First-principles data

formula, symmetry, functional, result
Y₄IrAl, #216, DFT (r2SCAN), imaginary dielectric function ε_2 (interband only) at 3 eV 12; imaginary dielectric function ε_2 (interband only) at 5 eV 8.1
Y₂CrAuC, #123, DFT (r2SCAN), imaginary dielectric function ε_2 (interband only) at 0.5 eV 13; imaginary dielectric function ε_2 (interband only) at 0.75 eV 15; imaginary dielectric function ε_2 (interband only) at 1 eV 17; imaginary dielectric function ε_2 (interband only) at 1.25 eV 16; imaginary dielectric function ε_2 (interband only) at 1.5 eV 15; imaginary dielectric function ε_2 (interband only) at 2 eV 14
Hf₆WZn₅, #65, DFT (r2SCAN), imaginary dielectric function ε_2 (interband only) at 3 eV 19; imaginary dielectric function ε_2 (interband only) at 5 eV 8.4
Y₂Ga₃Sn, #25, DFT (r2SCAN), imaginary dielectric function ε_2 (interband only) at 0.5 eV 4.7; imaginary dielectric function ε_2 (interband only) at 0.75 eV 5.2; imaginary dielectric function ε_2 (interband only) at 1 eV 7.8; imaginary dielectric function ε_2 (interband only) at 1.25 eV 15; imaginary dielectric function ε_2 (interband only) at 1.5 eV 24; imaginary dielectric function ε_2 (interband only) at 2 eV 36
FeCo, #65, DFT (r2SCAN), imaginary dielectric function ε_2 (interband only) at 0.5 eV 29; imaginary dielectric function ε_2 (interband only) at 0.75 eV 18; imaginary dielectric function ε_2 (interband only) at 1 eV 16; imaginary dielectric function ε_2 (interband only) at 1.25 eV 14; imaginary dielectric function ε_2 (interband only) at 1.5 eV 15; imaginary dielectric function ε_2 (interband only) at 2 eV 16
NiSnGe, #62, DFT (r2SCAN), imaginary dielectric function ε_2 (interband only) at 0.5 eV 57; imaginary dielectric function ε_2 (interband only) at 0.75 eV 26; imaginary dielectric function ε_2 (interband only) at 1 eV 21; imaginary dielectric function ε_2 (interband only) at 1.25 eV 22; imaginary dielectric function ε_2 (interband only) at 1.5 eV 23; imaginary dielectric function ε_2 (interband only) at 2 eV 38
Mg₅Ag₆Al, #71, DFT (r2SCAN), imaginary dielectric function ε_2 (interband only) at 0.5 eV 56; imaginary dielectric function ε_2 (interband only) at 0.75 eV 25; imaginary dielectric function ε_2 (interband only) at 1 eV 10; imaginary dielectric function ε_2 (interband only) at 1.25 eV 8.8; imaginary dielectric function ε_2 (interband only) at 1.5 eV 9.0; imaginary dielectric function ε_2 (interband only) at 2 eV 23
Li4CoH6, P4/mnc, DFT (r2SCAN), imaginary dielectric function ε_2 (interband only) at 0.5 eV 9.1; imaginary dielectric function ε_2 (interband only) at 0.75 eV 7.8; imaginary dielectric function ε_2 (interband only) at 1 eV 7.6; imaginary dielectric function ε_2 (interband only) at 1.25 eV 9.2; imaginary dielectric function ε_2 (interband only) at 1.5 eV 3.0; imaginary dielectric function ε_2 (interband only) at 2 eV 0.90
Mg₆Ga₅N, #167, DFT (r2SCAN), imaginary dielectric function ε_2 (interband only) at 0.5 eV 71; imaginary dielectric function ε_2 (interband only) at 0.75 eV 31; imaginary dielectric function ε_2 (interband only) at 1 eV 22; imaginary dielectric function ε_2 (interband only) at 1.25 eV 22; imaginary dielectric function ε_2 (interband only) at 1.5 eV 24; imaginary dielectric function ε_2 (interband only) at 2 eV 29
Cr₂Al, #164, DFT (r2SCAN), imaginary dielectric function ε_2 (interband only) at 3 eV 19; imaginary dielectric function ε_2 (interband only) at 5 eV 9.0
Sc₂MgCoC, #123, DFT (r2SCAN), imaginary dielectric function ε_2 (interband only) at 0.5 eV 39; imaginary dielectric function ε_2 (interband only) at 0.75 eV 50; imaginary dielectric function ε_2 (interband only) at 1 eV 28; imaginary dielectric function ε_2 (interband only) at 1.25 eV 21; imaginary dielectric function ε_2 (interband only) at 1.5 eV 17; imaginary dielectric function ε_2 (interband only) at 2 eV 17
Ti2Ir2PdCuAl2, P-4m2, DFT (r2SCAN), imaginary dielectric function ε_2 (interband only) at 3 eV 13; imaginary dielectric function ε_2 (interband only) at 5 eV 10
ScPt5, Cmmm, DFT (r2SCAN), imaginary dielectric function ε_2 (interband only) at 0.5 eV 102; imaginary dielectric function ε_2 (interband only) at 0.75 eV 60; imaginary dielectric function ε_2 (interband only) at 1 eV 50; imaginary dielectric function ε_2 (interband only) at 1.25 eV 35; imaginary dielectric function ε_2 (interband only) at 1.5 eV 27; imaginary dielectric function ε_2 (interband only) at 2 eV 25
Ti2AgZn3, P4/mmm, DFT (r2SCAN), imaginary dielectric function ε_2 (interband only) at 0.5 eV 60; imaginary dielectric function ε_2 (interband only) at 0.75 eV 39; imaginary dielectric function ε_2 (interband only) at 1 eV 33; imaginary dielectric function ε_2 (interband only) at 1.25 eV 29; imaginary dielectric function ε_2 (interband only) at 1.5 eV 27; imaginary dielectric function ε_2 (interband only) at 2 eV 17
YCoB, P4/nmm, r2SCAN+rVV10, imaginary dielectric function ε_2 (interband only) at 3 eV 7.3; imaginary dielectric function ε_2 (interband only) at 5 eV 6.6
LaRuIn, #12, DFT (r2SCAN), imaginary dielectric function ε_2 (interband only) at 3 eV 13; imaginary dielectric function ε_2 (interband only) at 5 eV 9.1
Y6SnTe3S2, C2/m, r2SCAN+rVV10, imaginary dielectric function ε_2 (interband only) at 3 eV 6.9; imaginary dielectric function ε_2 (interband only) at 5 eV 7.8
PdGaSn, #62, DFT (r2SCAN), imaginary dielectric function ε_2 (interband only) at 0.5 eV 65; imaginary dielectric function ε_2 (interband only) at 0.75 eV 41; imaginary dielectric function ε_2 (interband only) at 1 eV 33; imaginary dielectric function ε_2 (interband only) at 1.25 eV 31; imaginary dielectric function ε_2 (interband only) at 1.5 eV 33; imaginary dielectric function ε_2 (interband only) at 2 eV 26
Mg₃ZrRh₂, #38, DFT (r2SCAN), imaginary dielectric function ε_2 (interband only) at 3 eV 16; imaginary dielectric function ε_2 (interband only) at 5 eV 7.8
Mg₆ZnGa, #139, DFT (r2SCAN), imaginary dielectric function ε_2 (interband only) at 0.5 eV 85; imaginary dielectric function ε_2 (interband only) at 0.75 eV 71; imaginary dielectric function ε_2 (interband only) at 1 eV 66; imaginary dielectric function ε_2 (interband only) at 1.25 eV 51; imaginary dielectric function ε_2 (interband only) at 1.5 eV 27; imaginary dielectric function ε_2 (interband only) at 2 eV 13
YPt₅Al₂, #139, DFT (r2SCAN), imaginary dielectric function ε_2 (interband only) at 3 eV 18; imaginary dielectric function ε_2 (interband only) at 5 eV 7.8
Y₂InSn, #38, DFT (r2SCAN), imaginary dielectric function ε_2 (interband only) at 0.5 eV 29; imaginary dielectric function ε_2 (interband only) at 0.75 eV 25; imaginary dielectric function ε_2 (interband only) at 1 eV 15; imaginary dielectric function ε_2 (interband only) at 1.25 eV 11; imaginary dielectric function ε_2 (interband only) at 1.5 eV 14; imaginary dielectric function ε_2 (interband only) at 2 eV 14
Ba₂Zn₆GaAl, #12, DFT (r2SCAN), imaginary dielectric function ε_2 (interband only) at 0.5 eV 83; imaginary dielectric function ε_2 (interband only) at 0.75 eV 58; imaginary dielectric function ε_2 (interband only) at 1 eV 45; imaginary dielectric function ε_2 (interband only) at 1.25 eV 32; imaginary dielectric function ε_2 (interband only) at 1.5 eV 24; imaginary dielectric function ε_2 (interband only) at 2 eV 20
Ni₃Si, #59, DFT (r2SCAN), imaginary dielectric function ε_2 (interband only) at 0.5 eV 78; imaginary dielectric function ε_2 (interband only) at 0.75 eV 50; imaginary dielectric function ε_2 (interband only) at 1 eV 32; imaginary dielectric function ε_2 (interband only) at 1.25 eV 29; imaginary dielectric function ε_2 (interband only) at 1.5 eV 26; imaginary dielectric function ε_2 (interband only) at 2 eV 18
Zr₆InBi₂, #189, DFT (r2SCAN), imaginary dielectric function ε_2 (interband only) at 3 eV 13; imaginary dielectric function ε_2 (interband only) at 5 eV 7.9
Mn2TiSn, Fm-3m, DFT (r2SCAN), imaginary dielectric function ε_2 (interband only) at 3 eV 11; imaginary dielectric function ε_2 (interband only) at 5 eV 9.2
PtCu₆Au, #123, DFT (r2SCAN), imaginary dielectric function ε_2 (interband only) at 3 eV 9.2; imaginary dielectric function ε_2 (interband only) at 5 eV 4.9
Ca12MgAg6, Im-3, DFT (r2SCAN), imaginary dielectric function ε_2 (interband only) at 3 eV 2.8; imaginary dielectric function ε_2 (interband only) at 5 eV 2.7
Y₆As₂Te₃S, #12, r2SCAN+rVV10, imaginary dielectric function ε_2 (interband only) at 3 eV 5.4; imaginary dielectric function ε_2 (interband only) at 5 eV 9.0
Pd₄Pt₅Ga₄, #87, DFT (r2SCAN), imaginary dielectric function ε_2 (interband only) at 3 eV 11; imaginary dielectric function ε_2 (interband only) at 5 eV 6.9
FeCoB₂, #31, DFT (r2SCAN), imaginary dielectric function ε_2 (interband only) at 0.5 eV 34; imaginary dielectric function ε_2 (interband only) at 0.75 eV 40; imaginary dielectric function ε_2 (interband only) at 1 eV 37; imaginary dielectric function ε_2 (interband only) at 1.25 eV 36; imaginary dielectric function ε_2 (interband only) at 1.5 eV 33; imaginary dielectric function ε_2 (interband only) at 2 eV 23
YScAu₄Ga₂, #166, DFT (r2SCAN), imaginary dielectric function ε_2 (interband only) at 3 eV 8.9; imaginary dielectric function ε_2 (interband only) at 5 eV 8.9